Formula  Space group  Theory  450 nm reflectance [%]  550 nm reflectance [%]  633 nm reflectance [%]  650 nm reflectance [%]
Mg3NiRh2In3  P-62m  r2SCAN  50  56  62  62
Co2RuGa4  I4/mmm  r2SCAN  38  57  61  61
La6C2O3N  C2/m  r2SCAN  19  21  21  21
ScAuSi  Pnma  r2SCAN  50  51  54  54
shandite-type Ni3Tl2S2  -  r2SCAN  43  42  46  46
Mg5IrAu  P4/mmm  r2SCAN  58  63  69  70
CaNi2Al3  P6/mmm  r2SCAN  46  48  59  62
Mg2InGa  P4/mmm  r2SCAN  81  77  67  68
MnRh4Ga3  Pmmm  r2SCAN  47  47  49  49
Sr2In3  Cmce  r2SCAN  58  60  61  60
SrPtAs2  Cmcm  r2SCAN  37  46  51  52
Ta5Mo4Co  P4/mmm  r2SCAN  51  53  55  56
Zr2RuPd  P4/mmm  r2SCAN  42  47  54  54
Au2In3  P63/mmc  r2SCAN  77  79  76  74
Y5BiSb4  R-3m  r²SCAN+rVV10  39  39  39  40
La2NiIr3Ga4  P-4m2  r2SCAN  54  54  51  52
NbCuGeSi  P4/nmm  r2SCAN  53  56  56  56
Ti3MoPd2  Cmmm  r2SCAN  57  60  56  56
ScCu2Zn2  P21/m  r2SCAN  51  56  58  59
Sc2Mg2Ru  I4/mmm  r2SCAN  51  57  59  60
CaPtAs2  P2/m  r2SCAN  43  42  41  41
half-Heusler NiZnSb  -  r2SCAN  61  43  37  36
YRh4In3  P4/mmm  r2SCAN  49  50  54  55
V6RhIr  Pm-3  r2SCAN  63  65  69  69
Ba2AgGaN  P21/m  r²SCAN+rVV10  32  27  36  36
Ta3Mo2B6  Cmmm  r2SCAN  46  55  57  58
PrMo6Se8 Chevrel phase  -  r2SCAN  43  42  43  43
Ca2Pd5Cu2Ge  P4/mbm  r2SCAN  53  54  57  57
Sr2Ag2Al3  C2/m  r2SCAN  54  55  58  58
La5MgS8  I-4  r2SCAN  25  21  20  20
CaY2Cu9  R-3m  r2SCAN  53  65  68  69
RhAs4  P21/c  r2SCAN  47  44  42  42